[r2SCAN+rVV10 with HSE06 band edges] MgAl2O4(100) (Fd-3m)/LaAsTe(001) (Pnma) heterojunction: VBO (MgAl2O4 − LaAsTe) = -4.74 eV, CBO (MgAl2O4 − LaAsTe) = 2.08 eV